{"formula": "baddeleyite-type HfO₂", "case": "Si_Hf–Fᵢ complex", "xc": "DFT-HSE06", "remark": "some electrons of Si_Hf–F_i(-3) may be the host's own; Si_Hf–F_i can rearrange into a lower defect; some electrons of Si_Hf(-2) may be the host's own; F_i can rearrange into a lower defect", "binding energy Eb (EF at the CBM, positive means attraction) [eV]": 0.07}
{"formula": "CsCdAs", "sg": "P4/nmm, #129", "xc": "PET-MAD-S 1.6 (machine-learned potential)", "isotropic shear modulus μ (Hill approximation) [GPa]": 13.29, "VRH-averaged elastic modulus E [GPa]": 32.62, "C11 [GPa]": 46.72, "C12 [GPa]": 7.24, "C13 [GPa]": 12.67, "C33 [GPa]": 25.35}
{"formula": "TaCuSi", "sg": "Imma, #74", "xc": "DFT-r2SCAN", "imaginary part of the dielectric constant due to interband transitions at 3 eV": 16, "imaginary part of the dielectric constant due to interband transitions at 5 eV": 10}
{"formula": "Dy₅Au₂Bi", "sg": "I4/mcm, #140", "xc": "DFT-r2SCAN", "DOS(EF) [per eV per atom]": 0.79}
{"formula": "Y₂PtAg", "sg": "Pmc2₁, #26", "xc": "DFT-r2SCAN", "elastic constant C44 [GPa]": 25.4, "elastic constant C55 [GPa]": 35.8, "elastic constant C66 [GPa]": 33.7}
{"formula": "C₁₇H₁₁Cl₆NO₄", "sg": "P-1, #2", "xc": "r²SCAN+rVV10", "principal component of the electric field gradient at the nitrogen site [×10²¹ V/m²]": -6.28, "electric field gradient asymmetry η at the nitrogen nucleus": 0.26, "N NQCC (absolute value) [MHz]": 3.11, "frequency of the uppermost N NQR line [MHz]": 2.53}
{"formula": "SrUO₄", "sg": "R-3m, #166", "case": "electrons", "xc": "r²SCAN + spin-orbit coupling", "remark": "The electrons are so heavy that they may hop rather than move in bands, which the calculation assumes", "thermopower S with 1e+18 carriers/cm³ at room temperature [μV K⁻¹]": -814, "thermopower S with 1e+19 carriers/cm³ at room temperature [μV K⁻¹]": -616, "thermopower S with 1e+20 carriers/cm³ at room temperature [μV K⁻¹]": -418, "thermopower S with 1e+21 carriers/cm³ at room temperature [μV K⁻¹]": -220}
{"formula": "HfCu6Si2", "sg": "P4/mmm", "xc": "DFT-r2SCAN", "unscreened free-electron (Drude) plasma energy [eV]": 5.32, "lowest of the three principal unscreened plasma energies [eV]": 5.03, "lowest volume plasmon energy Ep [eV]": 17.23, "−ε′/ε″ (633 nm)": 0.46, "αs (opaque sample) [%]": 35, "visible light transmission (VLT) through a 10 nm film [%]": 33}
{"formula": "baddeleyite-type TiO2", "sg": "P21/c", "case": "electrons", "xc": "HSE06 + spin-orbit coupling", "thermopower S with 1e+18 carriers/cm³ at 600 K [μV K⁻¹]": -814, "thermopower S with 1e+19 carriers/cm³ at 600 K [μV K⁻¹]": -616, "thermopower S with 1e+20 carriers/cm³ at 600 K [μV K⁻¹]": -418, "thermopower S with 1e+21 carriers/cm³ at 600 K [μV K⁻¹]": -225}
{"formula": "Sr₂CrRuO₆", "sg": "C2/m, #12", "xc": "r²SCAN+U", "number of electrons in occupied 3d states per Cr atom": 4.1, "centre of gravity of the occupied Cr 3d states with respect to the top of the valence band [eV]": -2.83, "number of electrons in occupied 4d states per Ru atom": 5.6, "centre of gravity of the occupied Ru 4d states with respect to the top of the valence band [eV]": -4.57, "number of electrons in occupied 2p states per O atom": 5.1, "centre of gravity of the occupied O 2p states with respect to the top of the valence band [eV]": -3.26}
{"formula": "Fe3Pd4Cu", "sg": "I4/mmm", "xc": "DFT-r2SCAN", "volume per atom [A^3/atom]": 13.6}
{"formula": "CuBSeS", "sg": "Cc, #9", "case": "Mn_Cu, in the growth environment that most promotes this defect", "xc": "r²SCAN with HSE06 band edges", "defect formation energy at mid-gap [eV]": 1.61}